Calculated properties

IrCoSi [P4/nmm]; mBEEF; cell volume V (Z = 2) 71.01 Å³
Fe5Co4 [I4/mmm]; DFT-r2SCAN; cell volume V 205.2 Å³; number of atoms in the cell 18
PtSbTe [P2_13]; DFT-r2SCAN; cell volume V 287.9 Å³; number of formula units Z 4
ScMg5Ga2 [Immm]; r2SCAN+rVV10; cell volume V 336.6 Å³; number of formula units Z 2
Be3Hg2Zn3S8 [P3m1]; PET-OMat-S (machine-learned potential); cell volume V (Z = 1) 310.8 Å³
LiNbSeO6 [R3]; PET-OMat-S (machine-learned potential); cell volume V (hexagonal axes, 27 atoms) 293.6 Å³
InGeTe [R-3m]; vdW-DF2; cell volume V (hexagonal axes, 18 atoms) 651.5 Å³; volume per atom 36.20 Å³
ZrRh2Pt [P4/mmm]; DFT-r2SCAN; cell volume V 61.88 Å³; number of formula units Z 1; volume per atom 15.47 Å³